Calculated properties

* tetragonal AlTaO4 (space group I41md, tetragonal), Cl on the O site (Cl_O), site 8b at 0 0.2 0.25, in the growth that favours it most: r2SCAN with HSE06 band edges (remark: further charges may be stable) E_f(q = +1, E_F = E_VBM) -1.10 eV, E_f(q = 0, E_F = E_VBM) 2.46 eV
* A-type Dy2O3, at 600 K: DFT (r2SCAN) median phonon MFP for thermal transport 5.4 nm, median velocity of the phonons responsible for heat conduction 3.1 km s⁻¹, median τ_ph (heat carriers) 2.1 ps
* tetragonal ordered Hg0.5Cd0.5S (space group I-42d, tetragonal), temperature: 300, grain: 50: Boltzmann equation in PET-MAD, on a structure that the potential relaxed and DFT didn't fractional contribution of the wave-like channel to κ_ph at T = 300 K from the BTE using a machine-learning potential (MLP) 23.54 %, τ_4ph⁻¹/τ_tot⁻¹ for heat-carrying phonons at T = 300 K (machine-learned potential, Boltzmann equation) 37.4 %, phonon mean-free-path at a normalised accumulated thermal conductivity of 0.5 at 300 K (Peierls–Boltzmann equation, ML interatomic potential) 5.4 nm, MLIP lattice thermal conductivity in the a direction at 300 K from the phonon BTE 0.60 W/(m K), b-axis lattice thermal conductivity at 300 K (machine-learned interatomic potential, phonon BTE) 0.60 W/(m K), phonon thermal conductivity along the c axis at 300 K from the BTE with an ML potential 0.66 W/(m K)
* monoclinic Ba2N2Se (space group C2/c, monoclinic): r2SCAN+rVV10 modulus of rigidity 24.8 GPa, tensile modulus 62.9 GPa, Poisson's ratio ν 0.27, crystallographic density D_x 4.98 g/cm3, bulk modulus under hydrostatic loading 44.4 GPa, universal elastic anisotropy index 1.7
* tetragonal HfO2(001)/Pb2ZrTiO6(110) [perovskite (100)]: r2SCAN+rVV10 ideal work of separation (W_sep) 1.69 J m⁻², smallest cross-interface atomic separation 1.91 angstrom, potential step due to the interface dipole 1.27 eV
* monoclinic CaHf3Zr2N6 (space group C2/m, monoclinic): DFT (r2SCAN) D(E_F) with spin-orbit interaction 0.19 per eV per atom, cohesive energy E_c including the spin-orbit interaction 6.89 eV/atom
* orthorhombic Tl2TiO3 (space group Pnma, orthorhombic): DFT (r2SCAN) pressure derivative of the highest mode frequency 9.2 cm-1/GPa, Grueneisen coefficient of the highest-lying vibrational mode 0.30, modulus of volume elasticity 25 GPa
* CuSO4 (space group C2/c): DFT (r2SCAN) bandgap pressure coefficient α_P 1.2 meV/GPa, calculated band-gap deformation potential dE_g/d ln V -0.03 eV, calculated a_V (lowest direct gap) -0.33 eV, fractional change in magnetic moment per fractional change in volume 0.01, bulk modulus under hydrostatic loading 26.4 GPa
* orthorhombic WAsO4 (space group Amm2, orthorhombic): hybrid DFT (HSE06) electronic density of states near the Fermi level (within about 0.4 eV) 0.301 states/eV per atom
* K2MnCrN4 (space group C2): hybrid DFT (HSE06) calculated electronic band gap 0.00 eV
* tetragonal K2OsCl4F2 (space group I4/mmm, tetragonal): r2SCAN+rVV10 average on-site plus induced spin moment μ_s per Os 2 μB
* trigonal HfTiNbN3(11-20) (space group P3m1, trigonal), 7.7 Å film: BLYP work function 2.68 eV
* orthorhombic La3AsS6 (space group Cmc21, orthorhombic), electrons in the conduction band: HSE06 + SOC Seebeck coefficient at 300 K and a carrier concentration of 1e+18 cm⁻³ -615 uV/K, Seebeck coefficient at 300 K and a carrier concentration of 1e+19 cm⁻³ -418 uV/K, Seebeck coefficient at 300 K and a carrier concentration of 1e+20 cm⁻³ -227 uV/K, Seebeck coefficient at 300 K and a carrier concentration of 1e+21 cm⁻³ -64 uV/K
* Ti5Te4(110)/NaH(100): r2SCAN+rVV10 (remark: this method failed a lab check: work of separation) ideal work of separation (W_sep) 0.45 J m⁻²
* orthorhombic ordered AlSe0.5S0.5 (space group Cmme, orthorhombic), 2 + 2 superlattice: hybrid DFT (HSE06) calculated electronic band gap 1.04 eV
* NaCl-type TmN(2 1 0), TmN termination above TmN: DFT (r2SCAN) Δz of surface Tm (positive away from the slab center) -0.11 angstrom, Δz of surface N (positive away from the slab center) -0.15 angstrom